r²SCAN+U gives Sr3Mn2O7 (space group I4/mmm) a ΔH<sub>f</sub> of -2.65 eV/atom. DFT-r2SCAN gives Ca2 La2 Mg1 O12 Ti3 (space group P1, #1) a ΔH<sub>f</sub> of -3.49 eV/atom. DFT-r2SCAN gives Mo1 Nb1 Se4 (space group Pmma, #51) (remark: doubtful: it includes the strain energy of another functional's geometry) a ΔH<sub>f</sub> of -0.85 eV/atom. DFT-r2SCAN gives As4 Cd1 Ga2 Sn1 (space group I-42m, #121) a ΔH<sub>f</sub> of -0.30 eV/atom. DFT-r2SCAN predicts that Ba2 Fe1 O6 Ru1 (space group Fm-3m, #225) has a ΔH<sub>f</sub> of -2.18 eV/atom. DFT-r2SCAN gives Ca3Rh4P4 (space group I-43m) a ΔH<sub>f</sub> of -1.05 eV/atom. r²SCANh predicts that delafossite copper tantalum nitride (space group R-3m, #166) has a ΔH<sub>f</sub> of -0.72 eV/atom. r²SCAN+rVV10 predicts that Re3Se4Cl (space group P-1) has a ΔH<sub>f</sub> of -0.57 eV/atom. DFT-r2SCAN predicts that FePd8Au3 (space group P-1) has a ΔH<sub>f</sub> of -0.10 eV/atom. DFT-r2SCAN gives full-Heusler Ru<sub>2</sub>VSi a ΔH<sub>f</sub> of -0.64 eV/atom. SG4 gives Mg1 S1 Se1 Zn1 (space group Cc, #9) (remark: doubtful: it includes the strain energy of another functional's geometry) a ΔH<sub>f</sub> of -0.94 eV/atom. PET-OMAD-S (machine-learned potential) predicts that Ba1 In1 Zn1 (space group P-6m2, #187) has a ΔH<sub>f</sub> of -0.31 eV/atom.